Simulation summary

compound & symmetry & case & method & remark & result & expt. \\
\hline
ScInAl2N4 & P3m1 & - & PET-OMat-S (machine-learned potential) & - & Hill shear modulus 74.52 GPa; E_VRH 192.1 GPa; stiffness matrix element C11 255.3 GPa; stiffness matrix element C12 98.65 GPa; stiffness matrix element C13 97.23 GPa; stiffness matrix element C33 269.7 GPa & - \\
Li3Zr3TiNi4In3Pb & R3m, #160 & temperature: 300, bands: hse06, carriers: electrons, doping: 19 & r2SCAN's bands fitted to HSE06's (with spin-orbit coupling) & - & HSE06 band gap of the underlying bands, including spin–orbit coupling 0.62 eV & - \\
ZrTi2Fe4As4 & Pm, #6 & - & r2SCAN & - & per-atom electron population of the occupied Zr(4d) states 3.3; barycentre of the filled part of the Zr 4d band referenced to the Fermi energy -2.89 eV; per-atom electron population of the occupied Ti(3d) states 3.0; barycentre of the filled part of the Ti 3d band referenced to the Fermi energy -2.27 eV; per-atom electron population of the occupied Fe(3d) states 6.8; barycentre of the filled part of the Fe 3d band referenced to the Fermi energy -2.84 eV & - \\
Ca2Cu2Zn & C2/c, #15 & - & r2SCAN & - & DOS at the Fermi level 0.46 per eV per atom & - \\
C16H17N3O2 & P-1, #2 & - & r2SCAN+rVV10 shifted to the HSE06 gap & - & refractive index n at 22° from [100] (λ = 589 nm) 1.68; refractive index at 589 nm in a direction 49° from the b axis 1.80; principal index of refraction at λ = 589 nm with vibration direction 16° from c 1.85 & - \\
YCrB4 & Pbam & Cr 2p core level, reference: chromium, in space group 229 & r2SCAN & - & Fermi-level-referenced binding energy (BE) 574.23 eV; core-level shift (CLS) -0.03 eV; initial-state shift -0.28 eV; relaxation contribution to the binding energy shift 0.25 eV & - \\
Ca2Cd3Se4Te & Cm, #8 & - & MN15-L & - & reciprocal of the direction-averaged inverse hole effective mass 0.609 m₀ & - \\
TaSi2 & I4/mmm, #139 & - & r2SCAN & - & Vzz at the Ta nucleus -3.68 ×10²¹ V/m²; Ta quadrupolar asymmetry parameter ηQ 0.00; magnitude of e²qQ/h at the Ta site 282 MHz; highest NQR transition frequency for Ta 60.5 MHz; Vzz at the Si nucleus -0.47 ×10²¹ V/m²; Si quadrupolar asymmetry parameter ηQ 0.00 & - \\
AgV2AsO8 & P-3m1, #164 & - & r2SCAN & - & mean Bader basin volume V_Bader of Ag 18.4 Å3; mean Bader basin volume V_Bader of V 7.7 Å3; mean Bader basin volume V_Bader of As 5.5 Å3; mean Bader basin volume V_Bader of O 15.1 Å3 & - \\
Fe5Co6Ga & Immm & neutral Fe vacancy (site 1 of 3), 24-atom cell & r2SCAN & - & electronic DOS in a window of about ±0.4 eV centered on the Fermi energy 0.509 states/eV per atom; degree of spin polarisation around EF -39.22 %; total spin moment ms of the cell 44.46 Bohr magnetons; largest single-site spin moment (m_max) 3.002 Bohr magnetons & - \\
CaScCu2Pb2 & P-3m1 & +1% biaxial strain in the (0001) plane & PBEsol & without LO-TO splitting & ω_max(Γ) 217 1/cm & - \\
La4InGe3 & Pmm2, #25 & - & r2SCAN & - & elastic stiffness C44 33.9 GPa; elastic stiffness C55 25.6 GPa; elastic stiffness C66 64.1 GPa & - \\
K3Na2CuF9 & P21/m & - & r2SCAN & - & magnetic moment 0.0 μB/atom & - \\
Cu3Mg2SbO6 & R-3c, #167 & - & r2SCAN & - & electron effective mass m* 0.68 m₀ & - \\
Rb2Pu3RuO12 & P2, #3 & - & r2SCAN & - & magnetic moment 0.6 μB/atom & - \\
Ti5Ni4In & P4/m, #83 & - & r2SCAN & - & elastic stiffness C16 -5.2 GPa & - \\
Zr3Nb2MoN6 & P-6m2, #187 & - & PBEsol & - & incompressibility 301 GPa & - \\
IrPt2Ni & Pmmm, #47 & - & HSE06 & doubtful; without LO-TO splitting & ω_max(Γ) 209 1/cm & - \\
Ba3In2P4 & C2/c, #15 & indium antisite on the phosphorus site, site 8f at 0.12 0.33 0.03 & r2SCAN+rVV10 with HSE06 band edges & further charges may be stable & trap level Et − Ev (1−/0) 0.79 eV; trap depth Ec − Et (1−/0) 1.03 eV; trap level Et − Ev (2−/1−) 1.57 eV; trap depth Ec − Et (2−/1−) 0.25 eV & - \\
tetragonal PdHg(101)/orthorhombic magnesium niobate (110) stack & - & - & r2SCAN+rVV10 with HSE06 band edges & this method failed a lab check: a barrier's change between two metals on one substrate & n-type SBH 1.70 eV; p-type SBH 3.48 eV & - \\
zinc-blende InN & - & at 5 GPa & rSCAN & - & calculated band-gap energy 0.0 eV & InN (zincblende, F-43m) at ambient pressure: band gap = 0.61 eV (direct) \\
Cs2TiOF4 & Cmcm, #63 & - & r2SCAN & - & upper limit of the phonon spectrum 970 1/cm; frequency of the uppermost LO branch as q → 0 970 1/cm; average phonon wavenumber 233 1/cm; Debye temperature ΘD based on the mean phonon frequency ⟨ω⟩ 447 K; widest gap in the phonon density of states 306 1/cm; zero-point vibrational energy 43.4 meV atom⁻¹ & - \\
4H-SiC & P6_3mc, #186 & diffusion of interstitial beryllium, 2+ charge state & HSE06 & - & barrier to migration along the (0 0 1) plane 1.96 eV & - \\
Ag2CdSnSe2S2 & C2 & - & r2SCAN+rVV10 & - & upper limit of the phonon spectrum 349 1/cm; frequency of the uppermost LO branch as q → 0 349 1/cm; average phonon wavenumber 145 1/cm; Debye temperature ΘD based on the mean phonon frequency ⟨ω⟩ 278 K; widest gap in the phonon density of states 48 1/cm; zero-point vibrational energy 27.0 meV atom⁻¹ & - \\